Computed values

PET-OMat-S (machine-learned potential) predicts that Ga2CuTlTe4 (space group I-42m) has a min. optical phonon freq. at Γ (imag. as negative) of 20.18 1/cm.
HSE06 hybrid DFT predicts that SnIn2STe2 (space group P3m1) (on the lattice of In2GeSTe2) has a min. optical phonon freq. at Γ (imag. as negative) of 41.32 1/cm.